Simulation summary

Formula; Symmetry; Case; Functional; Result
SnCaRb₂O₄; I4̄, tetragonal; -; r²SCAN; "convex hull distance ΔE_hull 66 meV/atom; cohesive energy of the solid 4.33 eV per atom; mass density 4.01 g/cc; energy of formation including the spin-orbit interaction -2.053 eV per atom"
AlPtMg; P6̄2m, hexagonal; -; r²SCAN; "unscreened plasma energy of the conduction electrons 5.61 eV; lowest plasmon energy 7.44 eV; Q_LSP (−ε′/ε″) at 633 nm 0.69; absorptance averaged over the solar spectrum in the opaque limit 27 %; VLT (10 nm film) 22 %; energy width ΔE of the hyperbolic window 0.00 eV"
GaNbIr₂; P4/mmm, tetragonal; -; r²SCAN; "Ir 5d partial density of states at the Fermi level per eV per Ir atom 0.30; Nb 4d partial density of states at the Fermi level per eV per Nb atom 0.76; Ga 4s partial density of states at the Fermi level per eV per Ga atom 0.010; Ga 4p partial density of states at the Fermi level per eV per Ga atom 0.096"
chalcopyrite MgSnAs2; I-42d; -; Boltzmann equation in the hybrid HSE06; "fractional contribution of the wave-like channel to κph at T = 300 K (BTE, HSE06 force constants) 0.84 %; κL anisotropy (max/min) at 300 K from the HSE06 phonon BTE 1.06; κL along the lowest-κ direction at 300 K (HSE06, BTE) 13.65 W/(m·K); HSE06 mean relative line width of the phonon modes at 300 K from the Peierls-Boltzmann equation 0.70 %; average κL at 300 K (HSE06, BTE) 13.94 W/(m·K); orientation-averaged phonon thermal conductivity at 300 K for a crystallite size of 20 nm, calculated with the HSE06 hybrid functional 2.44 W/(m·K)"
Cs2AgScI6; Fm-3m; -; r2SCAN + SOC; "spin splitting of the valence band 0.00 meV; valence-band linear Rashba/Dresselhaus spin-splitting coefficient 0.00 eV Å; spin-orbit-induced spin splitting in the conduction band 0.00 meV; linear spin-splitting coefficient of the conduction band 0.00 eV Å"
Y₄SbSe₃; I4/mmm, tetragonal; -; r2SCAN+rVV10; "distance between the nearest yttrium and selenium atoms 2.87 Å; distance between the nearest yttrium and antimony atoms 2.93 Å"
chalcopyrite AgAlS2; I-42d; interstitial Al; r2SCAN with HSE06 band edges; "transition level ε(-/0) measured from the VBM 2.55 eV; transition level ε(-/0) measured down from the CBM 0.61 eV"
WLu₂O₆; P2₁2₁2₁, orthorhombic; -; r2SCAN + SOC; "spin splitting of the valence band 0.00 meV; valence-band linear Rashba/Dresselhaus spin-splitting coefficient 0.06 eV Å; spin-orbit-induced spin splitting in the conduction band 57 meV"
KCaBr3; Cmcm; -; r2SCAN+rVV10; enthalpy of formation -2.21 eV per atom
ZrN₂O₅; C2/m, monoclinic; -; r2SCAN+rVV10; "mass density 2.90 g/cc; E_hull (compound itself excluded from the hull) 116 meV/atom; cohesive energy of the solid 5.18 eV per atom"
Ca3Si2O7; P21/c; at 600 K; r²SCAN; "lattice thermal conductivity along the a axis within a single 100 nm grain 1.4 W/(m·K); lattice contribution to the thermal conductivity along b within one grain of size 100 nm 1.2 W/(m·K); single-grain lattice thermal conductivity κl (c axis, 100 nm grain) 1.2 W/(m·K)"
HgKF₂; Pm, monoclinic; -; r²SCAN; b-axis hole effective mass 0.91 m_e